Calculated properties

DFT-r2SCAN predicts that Cu2MnO4 (P21/c, #14) has a cell volume (Z = 2) of 134.1 Å³.
AM05 predicts that PdPt2Sb2 (R-3m, #166) has a cell volume (hexagonal axes) of 295.2 Å³ and a number of formula units Z of 3.
PET-OMat-S (machine-learned potential) predicts that Pt2Pd8MgInGe2 (I4/mmm, #139) has a cell volume of 460.1 Å³, a number of atoms in the cell of 28 and a volume per atom of 16.43 Å³.
MACE-MPA-0 (machine-learned potential) gives Ba2GeO4 (Ama2) a cell volume (28 atoms) of 525.0 Å³ and a volume per atom of 18.75 Å³.
r²SCAN+SOC gives La4SbP2Se (P2/m) a cell volume of 238.5 Å³ and a number of formula units Z of 1.
rev-vdW-DF2 gives SnSe (Cmc21, #36) a cell volume of 217.7 Å³ and a number of formula units Z of 4.
PET-OMat-S+D3(BJ) (machine-learned potential) gives LaSF (Pnma) a cell volume (Z = 4) of 266.3 Å³.
DFT-PBEsol gives Sc2TiInO6 (R3) a cell volume (hexagonal axes, 30 atoms) of 349.1 Å³.